Simulation summary

Task: estimate the r2SCAN with HSE06 band edges result for S on F's site in Ba2ZnF6 (I4/mmm) (site 4c at 0 0.5 0, in the growth that favours it most) (remark: further charges may be stable).
Answer: ΔE<sub>f</sub>(q = 0) with the Fermi energy at the VBM 2.62 eV and ΔE<sub>f</sub>(q = -1) with the Fermi energy at the VBM 5.18 eV

Task: estimate the r2SCAN with HSE06 band edges result for a vacancy on the hafnium sublattice in triclinic HfTi<sub>3</sub>O<sub>8</sub> (hafnium titanium oxide) (No. 2) (at the defect's most favorable μ limit).
Answer: ΔE<sub>f</sub>(q = +2) with the Fermi energy at the VBM 4.09 eV, ΔE<sub>f</sub>(q = +1) with the Fermi energy at the VBM 4.97 eV, ΔE<sub>f</sub>(q = 0) with the Fermi energy at the VBM 5.97 eV, ΔE<sub>f</sub>(q = -1) with the Fermi energy at the VBM 7.57 eV, ΔE<sub>f</sub>(q = -3) with the Fermi energy at the VBM 11.14 eV and ΔE<sub>f</sub>(q = -4) with the Fermi energy at the VBM 12.47 eV